Calculated properties

r2SCAN run on N₂O₃Ti₃ (space group Cmcm) finished: unit cell volume (32 atoms) = 365.4 Å³, volume per atom = 11.42 Å³
HSE06+D3 run on Bi₂GaIn₂SbSe₉ (space group Cm) finished: unit cell volume = 802.6 Å³, number of formula units Z = 2, volume per atom = 26.75 Å³
r2SCAN0+SOC run on ordered Mg₀.₂₅Hg₀.₇₅S (space group I4̄2m) finished: unit cell volume = 392.2 Å³, number of atoms in the cell = 16, volume per atom = 24.51 Å³
vdW-DF-cx run on MoSe₆V₂ (space group P6₃/mmc) finished: unit cell volume = 352.4 Å³, number of formula units Z = 2
rVV10 run on CdSeSnTe (space group Amm2) finished: unit cell volume = 236.8 Å³, number of atoms in the cell = 8
r2SCAN run on MoW (space group R3) finished: unit cell volume (hexagonal axes) = 385.8 Å³, number of formula units Z = 12
r2SCAN+rVV10 run on BrCl₂Cs₃ (space group P3̄m1) finished: unit cell volume = 259.6 Å³, number of atoms in the cell = 6
r2SCAN run on KNiPaS3 (space group Cmcm) finished: unit cell volume = 548.4 Å³, number of atoms in the cell = 24
r2SCAN run on F₃Sc (space group P6₃22) finished: unit cell volume = 340.8 Å³, number of formula units Z = 6, volume per atom = 14.20 Å³
r2SCAN+rVV10 run on As₃CdCuK₂Si (space group Pm) finished: unit cell volume = 233.9 Å³, number of atoms in the cell = 8
PBEsol run on GeP₃SbSiZn₂ (space group P1) finished: unit cell volume = 168.2 Å³, number of formula units Z = 1, volume per atom = 21.02 Å³
HSE06 run on As₂NiTa₆ (space group P6̄2m) finished: unit cell volume (Z = 1) = 146.9 Å³
r2SCANh run on Ba₂₃F₂₄N₈Sn (space group Cm) finished: unit cell volume (112 atoms) = 2531 Å³, volume per atom = 22.60 Å³
rigid-ion Morse (force field) run on Mg₄O₅Zn (space group Immm) finished: unit cell volume = 188.6 Å³, number of formula units Z = 2, volume per atom = 9.432 Å³
PBEsol run on Cs₂F₆Si (space group Fm3̄m) finished: unit cell volume = 693.4 Å³, number of atoms in the cell = 36
PBE run on STi (space group P6̄m2) finished: unit cell volume (2 atoms) = 29.82 Å³
PET-OMat-S (machine-learned potential) run on CdNiF4 (space group Cmmm) finished: unit cell volume = 164.8 Å³, number of formula units Z = 2, volume per atom = 13.74 Å³
HSE06 run on Al₂Mn (space group P4/mmm) (remark: doubtful) finished: unit cell volume = 53.49 Å³, number of atoms in the cell = 3
HSE12s run on AgCu3In3 (space group I4mm) (remark: doubtful: it relaxed to a cell whose proportions differ from the given one's by over 8%) finished: unit cell volume (14 atoms) = 250.7 Å³
r2SCAN run on F₆KLiRu (space group P312) finished: unit cell volume (Z = 1) = 136.8 Å³, volume per atom = 15.20 Å³
r2SCAN+rVV10 run on CdLi₂Rb₄Te₄ (space group Amm2) finished: unit cell volume = 813.8 Å³, number of atoms in the cell = 22
r2SCAN+rVV10 run on Br₂Fr₅H₃ (space group C2/m) finished: unit cell volume (Z = 2) = 798.6 Å³
PBEsol run on Co₂FeSn (space group P4/mmm) finished: unit cell volume = 51.55 Å³, number of formula units Z = 1
PBE run on S₂Zr (space group P6₃mc) finished: unit cell volume (6 atoms) = 161.8 Å³, volume per atom = 26.97 Å³